Calculated properties

At the HSE level, Sn₃SeS [Cmcm] shows a density of electronic states g(E) within roughly 0.2 eV on either side of the Fermi level of 0.277 states/eV per atom.
At the GGA-PBEsol level, La2Ni2SnSiP2 [P4mm] shows a density of electronic states g(E) within roughly 0.2 eV on either side of the Fermi level of 0.613 states/eV per atom, a G_VRH of 35.96 GPa, a modulus of elasticity (Hill average) of 94.52 GPa, an elastic stiffness coefficient c11 of 138.4 GPa, an elastic stiffness coefficient c12 of 72.39 GPa and an elastic stiffness coefficient c13 of 54.61 GPa.
According to AM05, CrB-type ScSi [Cmcm] has a density of electronic states g(E) within roughly 0.2 eV on either side of the Fermi level of 0.521 states/eV per atom and an average Fermi velocity of 4.237 10⁵ m/s.
According to r²SCAN, W₂Zr₃C₅ [R-3m] has a density of electronic states g(E) within roughly 0.2 eV on either side of the Fermi level of 0.256 states/eV per atom.
According to r²SCAN, LiCaRuGa₃ [R3m] (-1.5% (0001) biaxial strain) has a density of electronic states g(E) within roughly 0.2 eV on either side of the Fermi level of 0.565 states/eV per atom and a mean biaxial stress (tension positive) of -2.336 GPa.
According to HSE12, TiWZn₄ [F-43m] has a density of electronic states g(E) within roughly 0.2 eV on either side of the Fermi level of 0.347 states/eV per atom.
According to r²SCAN, ordered Nb₀.₄Ta₀.₆ [C2/m] has a density of electronic states g(E) within roughly 0.2 eV on either side of the Fermi level of 1.344 states/eV per atom.
At the r2SCAN+rVV10 level, Ni₂CuAl₆ [Immm] shows a density of electronic states g(E) within roughly 0.2 eV on either side of the Fermi level of 0.364 states/eV per atom.
At the GGA-PBEsol level, BaSrTaNbO6 [F-43m] shows a density of electronic states g(E) within roughly 0.2 eV on either side of the Fermi level of 0.253 states/eV per atom, a G_VRH of 90.63 GPa, a modulus of elasticity (Hill average) of 234.8 GPa, an elastic stiffness coefficient c11 of 375.3 GPa, an elastic stiffness coefficient c12 of 99.63 GPa and an elastic stiffness coefficient c44 of 68.03 GPa.
At the rSCAN level, VCoGe [P6₃/mmc] (-1.6% (0001) biaxial strain) (remark: doubtful: the average over energy may be far from the value at the Fermi level itself, and can even change the other way) shows a density of electronic states g(E) within roughly 0.2 eV on either side of the Fermi level of 0.966 states/eV per atom.
At the TASK level, PtAgCu₃ [R3m] shows a density of electronic states g(E) within roughly 0.2 eV on either side of the Fermi level of 0.298 states/eV per atom.
According to r²SCAN, TiNi5 [Cmmm] has a density of electronic states g(E) within roughly 0.2 eV on either side of the Fermi level of 1.028 states/eV per atom.